Calculated properties

r2SCAN+rVV10 gives Si$_{0.55}$Ge$_{0.45}$O$_2$ glass (remark: a learned potential made the glass; the cells have voids) a density of 2.83 g/cm³.
r2SCAN+rVV10 gives SrLaAgS$_3$ in C2/m a mean Bader charge (Ag) of 0.35 e, a mean Bader charge (Sr) of 1.55 e, a mean Bader charge (La) of 1.89 e and a mean Bader charge (S) of -1.27 e.